{"compound": "Mg1 S4 Zn3", "space_group": "P-43m", "method": "PBEsol", "volume [Å³/atom]": 20}
{"compound": "Al4 Si1 Sn1 Te2", "space_group": "I-4", "method": "PBEsol", "volume [Å³/atom]": 28}
{"compound": "Au1 Br6 Cu1 Rb1", "space_group": "P1", "method": "r2SCAN+rVV10", "volume [Å³/atom]": 31}
{"compound": "La1 Li1 Tl2", "space_group": "Fm-3m", "method": "r2SCAN", "volume [Å³/atom]": 27}
{"compound": "Se5 Sn3", "space_group": "P2_1/m", "method": "r2SCAN+rVV10", "volume [Å³/atom]": 27}
{"compound": "Cu1 Mg1 Rh1 Zn1", "space_group": "Pmmm", "method": "r2SCAN", "volume [Å³/atom]": 14}
{"compound": "Co1 F6 Fe1 Na1", "space_group": "P-31c", "method": "r2SCAN+U", "volume [Å³/atom]": 13}
{"compound": "Al5 Co1 La1", "space_group": "P4/mmm", "method": "r2SCAN+rVV10", "volume [Å³/atom]": 18}
{"compound": "Ta1−xWx (x = 0.5)", "space_group": "Im-3m", "system": "random mixed crystal", "method": "r2SCAN", "volume [Å³/atom]": 17}
{"compound": "Ir6 Ni1 Rh1", "space_group": "P4/mmm", "method": "r2SCAN", "volume [Å³/atom]": 14}
{"compound": "Ag1 In2 Li1 Se4", "space_group": "I-4", "method": "MACE-MPA-0 (machine-learned potential)", "volume [Å³/atom]": 28}
{"compound": "Ca1 Sr2", "space_group": "C2/m", "method": "r2SCAN", "volume [Å³/atom]": 52}